Simulation summary

Within HSE06, ZrVCu2Ge4 in P4mm is found to have a conventional cell volume of 121.2 Å³ and a number of atoms in the cell of 8. Within r²SCAN, LiZrSe2 in I4_1/amd is found to have a volume of the conventional unit cell (16 atoms) of 318.9 Å³. Within r²SCAN, Li2BaSi in Pmmn is found to have a cell volume of 198.1 Å³, a number of atoms in the cell of 8 and a volume per atom of 24.76 Å³. ordered CdS0.75Se0.25 in Amm2 was studied in r²SCAN, where its unit cell volume (16 atoms) equals 419.5 Å³. NiBO3 in R-3 was studied in r²SCAN, where its volume of the conventional unit cell (hexagonal axes, Z = 6) equals 246.9 Å³. La8Ni3CoO16 in P2/m was studied in r²SCAN+U, where its cell volume V equals 384.2 Å³ and its number of atoms in the cell equals 28. Within vdW-DF3-opt2, lithium gallium sulfide (LiGaS2) in I-42d is found to have a unit cell volume (16 atoms) of 318.1 Å³ and a volume per atom of 19.88 Å³. Within r²SCAN+rVV10, Tl2PbO2 in P-3m1 is found to have a unit cell volume (Z = 1) of 103.6 Å³.